Computed values

BaSrOsH<sub>6</sub> (F-43m) by HISS => computed band gap 3.89 eV
CaLa<sub>2</sub>O<sub>4</sub> (Pnma) by r2SCAN => mean Bader charge (Ca) 1.58 e, mean Bader charge (La) 2.05 e, mean Bader charge (O) -1.42 e
Mn3NiGe3 (Pnma), (101) surface by r2SCAN => work function 4.44 eV
Sr<sub>2</sub>AuHg (Fm-3m) by r2SCAN+rVV10 => energy given off on taking up N2 1.87 eV per molecule
TaVWMo (F-43m) by r2SCAN => mean Bader basin volume (Ta) 15.7 Å³, mean Bader basin volume (V) 11.0 Å³, mean Bader basin volume (W) 19.0 Å³, mean Bader basin volume (Mo) 16.7 Å³
chalcopyrite LiInTe2 (I-42d) by r2SCAN+rVV10 => highest mode slope 26.3 cm-1/GPa, highest mode Gruneisen parameter 2.21, least Gruneisen parameter of modes from 50 cm-1 -0.5, bulk modulus 28 GPa
AgCd<sub>2</sub>GaS<sub>4</sub> (Pmn2<sub>1</sub>), temp. 300 K by r2SCAN => median free path (heat carriers) 65 nm, median speed (heat carriers) 1.8 km/s, median lifetime (heat carriers) 29 ps
BiSbTe3 (R-3m), random alloy by r2SCAN+rVV10 => volume 34.0 Å³/atom
Mn<sub>3</sub>Rh<sub>4</sub>Sb (I4/mmm) by r2SCAN => wavelength (dip in reflectance) 410 nm, reflectance (dip in reflectance) 40 %
Mg2HfPd3 (P4/mmm) by r2SCAN => interband ε2 (0.5 eV) 69, interband ε2 (0.75 eV) 43, interband ε2 (1 eV) 21, interband ε2 (1.25 eV) 14, interband ε2 (1.5 eV) 10, interband ε2 (2 eV) 8.7
Fr<sub>2</sub>PoBr<sub>6</sub> (Fm-3m) by r2SCAN+rVV10 => computed least direct gap 3.04 eV, computed band gap with spin-orbit coupling 2.01 eV, computed least direct gap with spin-orbit coupling 2.13 eV
Nd(C4H10O4)Cl3·6H2O (P-1) by BSE on r2SCAN => linear dichroism of the O K edge 3.59 Mb, depth of the O K edge's first peak under the conduction band by the Bethe-Salpeter equation 2.6 eV
Pb3V2O8 (P21/c) by r2SCAN => bulk modulus 49 GPa
YbHCl (P4/nmm) by GW (G0W0 from r2SCAN) => quasiparticle weight at valence top 0.47, quasiparticle weight at conduction bottom 0.72
FeV<sub>5</sub>(PO<sub>4</sub>)<sub>6</sub> (P1) by r2SCAN+U => site moments (Fe) 3.97 μB
Ba<sub>2</sub>Zn<sub>4</sub>InSn<sub>3</sub> (P-4m2) by r2SCAN => states at the Fermi level per eV per atom of its element (Ba 5d) 0.29, states at the Fermi level per eV per atom of its element (Zn 3d) 0.009, states at the Fermi level per eV per atom of its element (In 5s) 0.083, states at the Fermi level per eV per atom of its element (In 5p) 0.40, states at the Fermi level per eV per atom of its element (Sn 5s) 0.026, states at the Fermi level per eV per atom of its element (Sn 5p) 0.36
SrRhFeB2 (I-4m2) by HSE06 (remark: doubtful: a missing or small moment may come from starting with too little spin, or none) => lowest optical phonon at the zone centre (negative if imaginary) 90.70 cm⁻¹
I4<sub>1</sub>/amd tin (100) on R-3 CaPdF<sub>6</sub> (01-12) by r2SCAN+rVV10 with HSE06 band edges (remark: this method failed a lab check: a barrier's change between two metals on one substrate) => electron barrier 0.96 eV, hole barrier 3.48 eV
CsTaF<sub>6</sub> (cesium hexafluorotantalate) (R-3) by r2SCAN => elongation of the equilibrium shape 1.18, flatness of the equilibrium shape 1, share of the equilibrium shape on its main form of face 60 %, mean surface energy of the equilibrium shape 0.12 J/m², formation energy of a 5 nm particle -3.519 eV per atom, sphericity of the equilibrium shape 0.91
BaY<sub>2</sub>O<sub>4</sub> (barium yttrium oxide) (Cmcm) by HSE06 (remark: without LO-TO splitting) => highest zone-center phonon frequency 584 cm-1
LaAlZrO<sub>5</sub> (P2<sub>1</sub>2<sub>1</sub>2<sub>1</sub>) by the learned potential PET-MAD, at its own relaxed structure and not DFT's => volume in a learned potential, at its own relaxed structure 13.21 Å³ per atom, formation energy in a learned potential, at its own relaxed structures -3.576 eV per atom, energy above rivals in a learned potential, at its own relaxed structures 99 meV per atom
ZrRu<sub>3</sub>B (Pm-3m) by HISS+SOC => bulk modulus 280 GPa
Ti5CN4 (R-3m) by r2SCAN => unscreened plasma energy of free electrons 6.48 eV, least unscreened plasma energy over polarisations 6.11 eV, lowest plasmon 12.59 eV, plasmonic quality −ε1/ε2 at 633 nm 1.2, sunlight absorbed by an opaque piece 34 %, daylight through a 10 nm film 66 %
BaNpO<sub>2</sub>(PO<sub>4</sub>)·H<sub>2</sub>O(1 1 0) slab (P2<sub>1</sub>/c), OH (out of BaO<sub>2</sub>PH) termination above H, H (out of NpO<sub>3</sub>H), O, OH (out of O<sub>2</sub>H), O (out of BaO), BaO (out of BaO<sub>3</sub>H), NpO<sub>3</sub> (out of NpO<sub>3</sub>H), Np, P, BaOP (out of BaO<sub>2</sub>PH) and O by r2SCAN => highest filled level of the slab below the vacuum 4.11 eV, tensile surface stress averaged over directions 0.6 N/m
MgNSe3 (R-3) by rev-vdW-DF2 => density of states within about 0.2 eV of the Fermi level 0.166 states/eV per atom
Rh<sub>2</sub>MnAl (P4/mmm) by r2SCAN => nearest neighbours (Rh–Al) 2.57 Å, nearest neighbours (Rh–Mn) 2.65 Å
Sr<sub>2</sub>Au<sub>3</sub> (Immm) by r2SCAN => bulk modulus 55 GPa
Cu<sub>2</sub>Au<sub>6</sub>Ge (C2/m) by r2SCAN => shear modulus 18.6 GPa, Young's modulus 53.2 GPa, Poisson ratio 0.43, density 15.7 g/cm³, hydrostatic bulk modulus 129 GPa, universal anisotropy index 2.3
Na<sub>2</sub>MnGe<sub>2</sub>Se<sub>6</sub> (I4/mcm) by r2SCAN+rVV10 => energy above hull 6 meV/atom, cohesive energy 3.47 eV/atom, density 4.20 g/cm³; vs lab value: Na2MnGe2Se6 (tetragonal): density = 4.15 g/cm³ (153 K, X-ray density, X-ray diffraction)
Mn3P4 (C2/m) by r2SCAN => volume 13.6 Å³/atom
Ag<sub>2</sub>Te<sub>2</sub>O<sub>5</sub> (Ima2) by HSE06 => computed band gap 3.11 eV
Au<sub>13</sub>Ga<sub>2</sub> (P-1) by r2SCAN => states at the Fermi level 0.29 per eV per atom